GaMg2N4Sb (Pmn21), silicon substituting for gallium (Si_Ga) / r²SCAN with HSE06 band edges / (+/0) level relative to the valence band maximum: 2.61 eV / (+/0) level's depth below the conduction band minimum: 0.03 eV
CoS2 (Pa-3) / PBE+D3 / second-order elastic constant C33: 248 GPa / second-order elastic constant C44: 81.3 GPa / second-order elastic constant C66: 81.3 GPa
BaHfGeO5 (C2/c) / r2SCAN meta-GGA / strongest IR peak position: 542 cm-1 / highest infrared intensity among the vibrational modes: 1488 km/mol / combined IR intensity of all vibrational modes: 7217 km/mol / wavenumber of the highest-lying longitudinal polar phonon: 790 cm-1
Co5MnSc6 (Immm) / r2SCAN meta-GGA / net magnetic moment μ: 0.4 μ_B/atom
SrHf0.75Sn0.25O3/PbHf0.25Sn0.75O3 on BaZr0.75Sn0.25O3(001) / a dielectric-dependent hybrid + spin-orbit coupling (remark: this method failed a lab check: barrier for electrons) / conduction band discontinuity ΔE_c (positive if higher in PbHf0.25Sn0.75O3): -1.927 eV
Sr8InGa2 (Imm2) / r2SCAN meta-GGA / EFG V_zz (In): -7.54 ×10²¹ V/m² / asymmetry parameter of the electric field gradient at In: 0.35 / modulus of the indium nuclear quadrupole coupling e²Qq/h: 141 MHz / highest In NQR frequency: 23.2 MHz / EFG V_zz (Ga): 3.51 ×10²¹ V/m² / asymmetry parameter of the electric field gradient at Ga: 0.51
CH6N5NaO3 (C2/c) / r²SCAN+rVV10 / hydrogen 1s occupation number per atom: 0.4 / VBM-referenced center of mass of the occupied H 1s partial DOS: -7.48 eV
AuBaGa (P-6m2) / r2SCAN meta-GGA / Ba 5d PDOS at E_F (states/eV/Ba atom): 0.34 / Au 5d PDOS at E_F (states/eV/Au atom): 0.070 / Ga 4s PDOS at E_F (states/eV/Ga atom): 0.039 / Ga 4p PDOS at E_F (states/eV/Ga atom): 0.73
GeIn2NiO6 (R3), T = 300 K / r²SCAN+U / median mean free path of heat-carrying phonons: 92 nm / median group speed of heat-conducting phonon modes: 3.3 km s⁻¹ / median lifetime of heat-carrying phonons: 21 ps
Co2GaSr (R-3m) / r2SCAN meta-GGA / bulk resistivity times mean free path along the axis where the product is largest: 425 ×10⁻¹⁶ Ω m²
Au4Mg2Pt (I4/mmm) / r2SCAN meta-GGA / volume-normalised absorption cross-section of a small spherical particle in water over 400–700 nm: 18 μm²/μm³ / volume-normalised absorption cross-section of a small spherical particle in water over 700–1350 nm: 3.4 μm²/μm³
IrB (P63/mmc) / MACE-MPA-0 (machine-learned potential) / minimum optical phonon frequency ω_min at the Γ point (imaginary modes negative): 126.9 cm-1
CrNi6V (Pmm2) / r2SCAN meta-GGA / vanadium 3d occupation number per atom: 3.9 / centroid of the occupied V 3d PDOS (E_F = 0): -2.60 eV / chromium 3d occupation number per atom: 5.1 / centroid of the occupied Cr 3d PDOS (E_F = 0): -2.48 eV / nickel 3d occupation number per atom: 8.8 / centroid of the occupied Ni 3d PDOS (E_F = 0): -2.22 eV
Hf2MgZn2 (P4/mbm) / r2SCAN meta-GGA / mean Mg Bader volume: 6.7 Å^3 / mean Hf Bader volume: 19.4 Å^3 / mean Zn Bader volume: 23.6 Å^3
LaY2Ni4Ga2 (C2/m) / r2SCAN meta-GGA / mean La Bader volume: 22.7 Å^3 / mean Y Bader volume: 16.3 Å^3 / mean Ni Bader volume: 17.6 Å^3 / mean Ga Bader volume: 19.3 Å^3
La3FeBi (R3m) / r²SCAN+rVV10 / volume-normalised absorption cross-section of a small spherical particle in water over 400–700 nm: 11 μm²/μm³ / volume-normalised absorption cross-section of a small spherical particle in water over 700–1350 nm: 6.6 μm²/μm³